Simulation summary

| Formula | Space group | Method | DMC correction to E_coh [eV per atom] |
|---|---|---|---|
| Y2ScZrO5N | P31m | diffusion Monte Carlo on cohesion (with LDA's fixed nodes, against r2SCAN) | 0.04 |
| SrCa2O3 | Immm, #71 | diffusion Monte Carlo on cohesion (with LDA's fixed nodes, against r2SCAN) | -0.12 |
| TeO2 | P21/c, #14 | diffusion Monte Carlo on cohesion (with LDA's fixed nodes, against r2SCAN+rVV10) | -0.34 |